{"formula": "TaTi2", "sg": "Fd-3m, no. 227", "xc": "DFT (PBEsol)", "unit-cell volume [Å³]": 402.3, "number of atoms in the cell": 24}
{"formula": "La2Ni3IrGa4", "sg": "P-4m2, no. 115", "xc": "DFT (r2SCAN)", "unit-cell volume [Å³]": 176.5, "number of atoms in the cell": 10, "volume per atom [Å³]": 17.65}
{"formula": "Bi2ZnS4", "sg": "C2/m, no. 12", "xc": "DFT (r2SCAN)", "unit-cell volume [Å³]": 666.4, "number of atoms in the cell": 28}
{"formula": "gamma-germanium nitride", "xc": "SevenNet-0 (machine-learned potential)", "unit-cell volume [Å³]": 575.3, "number of formula units Z": 8}
{"formula": "CdCu", "sg": "P-6m2, no. 187", "xc": "DFT-LDA", "unit-cell volume (Z = 1) [Å³]": 29.94}
{"formula": "Zn4SSe3", "sg": "Cm", "xc": "MACE-MPA-0 (machine-learned potential)", "unit-cell volume (16 atoms) [Å³]": 366.4}
{"formula": "GeSi3", "sg": "P3m1, no. 156", "xc": "GFN1-xTB (tight binding)", "unit-cell volume [Å³]": 90.23, "number of formula units Z": 1}
{"formula": "BaGeAs2O8", "sg": "C2/m, no. 12", "xc": "SevenNet-l3i5+D3(BJ) (machine-learned potential)", "unit-cell volume [Å³]": 341.1, "number of atoms in the cell": 24}
{"formula": "YCuSb2", "sg": "P4/nmm, no. 129", "xc": "r2SCAN+rVV10", "unit-cell volume [Å³]": 180.2, "number of atoms in the cell": 8, "volume per atom [Å³]": 22.53}
{"formula": "thortveitite-type Sc2Ge2O7", "sg": "C2/m", "xc": "DFT (r2SCAN)", "unit-cell volume [Å³]": 274.3, "number of formula units Z": 2, "volume per atom [Å³]": 12.47}
{"formula": "CdZn4Se4Te", "sg": "C2", "xc": "SevenNet-l3i5 (machine-learned potential)", "unit-cell volume [Å³]": 518.5, "number of formula units Z": 2}
{"formula": "trigonal selenium", "sg": "P3221, no. 154", "xc": "PBE+D3(BJ)", "unit-cell volume (3 atoms) [Å³]": 73.32, "volume per atom [Å³]": 24.44}
{"formula": "TaWS2Se2", "sg": "P-3m1", "xc": "HSE06+D3(BJ)", "unit-cell volume (12 atoms) [Å³]": 222.8}
{"formula": "Y2CoNi", "sg": "P4/mmm, no. 123", "xc": "DFT-LDA", "unit-cell volume [Å³]": 69.74, "number of formula units Z": 1}
{"formula": "InAlS3", "sg": "Pnnm, no. 58", "xc": "r2SCAN+rVV10", "unit-cell volume (Z = 4) [Å³]": 446.4}
{"formula": "CdZnTe2", "sg": "P-4m2, no. 115", "xc": "PBEsol+D3(BJ)", "unit-cell volume [Å³]": 119.4, "number of formula units Z": 1, "volume per atom [Å³]": 29.85}
{"formula": "Cs2InPuCl6", "sg": "P21/c", "xc": "r2SCAN+U", "unit-cell volume (20 atoms) [Å³]": 733.4}
{"formula": "CdAgPt2In2", "sg": "P-4m2, no. 115", "xc": "DFT (PBEsol)", "unit-cell volume [Å³]": 125.2, "number of formula units Z": 1}
{"formula": "NbSn2S4Se2", "sg": "P3m1, no. 156", "xc": "BEEF-vdW", "unit-cell volume [Å³]": 228.2, "number of atoms in the cell": 9}
{"formula": "USb (uranium antimonide)", "sg": "R-3m, no. 166", "xc": "DFT (PBE)", "unit-cell volume (hexagonal axes, 6 atoms) [Å³]": 177.4}
{"formula": "Sr2CaF6", "sg": "Immm, no. 71", "xc": "PET-MAD-S 1.6 (machine-learned potential)", "unit-cell volume (Z = 2) [Å³]": 275.3}
{"formula": "CdZnTeSe", "sg": "Pmm2, no. 25", "xc": "MACE-MPA-0+D3(BJ) (machine-learned potential)", "unit-cell volume [Å³]": 114.4, "number of formula units Z": 1, "volume per atom [Å³]": 28.60}
{"formula": "Sc3Mg2Tc", "sg": "Cmmm", "xc": "r2SCAN+rVV10", "unit-cell volume (Z = 4) [Å³]": 504.0}
{"formula": "Hf2TiS6", "sg": "P-3m1, no. 164", "xc": "vdW-DF3-opt1", "unit-cell volume [Å³]": 185.7, "number of atoms in the cell": 9, "volume per atom [Å³]": 20.63}